Simulation summary

Task: estimate the r2SCAN+rVV10 result for Ta2Te3 (C2/m).
Answer: unit cell volume 529.4 Å³, number of formula units Z 4 and volume per atom 26.47 Å³

Q: What does GGA-PBEsol give for NaIF (I4/mmm)?
A: The unit cell volume is 283.0 Å³ and the number of formula units Z is 4.

Task: estimate the GGA-PBEsol result for V2W (Fd-3m).
Answer: unit cell volume (Z = 8) 331.1 Å³

Q: What does GGA-PBE give for B2 TiPt (Pm-3m)?
A: The unit cell volume (Z = 1) is 32.10 Å³.

Task: estimate the rigid-ion Morse (force field) result for ZrO2 (zirconium oxide) (P42/nmc) (remark: doubtful: this method may have relaxed the cell to another structure than the given one).
Answer: unit cell volume 66.04 Å³ and number of formula units Z 2

Q: What does GFN1-xTB (tight binding) give for CSi7 (R3)?
A: The unit cell volume (hexagonal axes) is 416.1 Å³, the number of formula units Z is 3 and the volume per atom is 17.34 Å³.

Task: estimate the r²SCAN result for AsH3O5Zn (P1).
Answer: unit cell volume (10 atoms) 109.6 Å³

Task: estimate the HSE06+D3(BJ) result for Se5Sn3Te (P3m1).
Answer: unit cell volume (Z = 1) 229.4 Å³

Q: What does GGA-PBEsol give for CHfMoN (P3m1)?
A: The unit cell volume is 89.19 Å³ and the number of formula units Z is 2.

Task: estimate the r2SCAN+rVV10 result for La2O (P4/mmm).
Answer: unit cell volume 68.16 Å³ and number of formula units Z 1

Task: estimate the r²SCAN result for Ba2GeP2 (P21/c).
Answer: unit cell volume (Z = 4) 599.4 Å³

Task: estimate the WC result for KBaAs (F-43m).
Answer: unit cell volume 461.4 Å³ and number of atoms in the cell 12

Q: What does r²SCAN give for O5PdSr4 (I4/m)?
A: The unit cell volume (20 atoms) is 317.6 Å³.

Q: What does rMS-RPBEl give for Zn2NiCu (P4/mmm)?
A: The unit cell volume is 48.88 Å³ and the number of formula units Z is 1.

Q: What does r2SCAN+U give for CrTiO3(OH) (Pmc21)?
A: The unit cell volume (Z = 2) is 135.5 Å³.

Q: What does PET-OMat-S (machine-learned potential) give for AlBi2O6Ru (P4/mmm)?
A: The unit cell volume (Z = 1) is 117.5 Å³.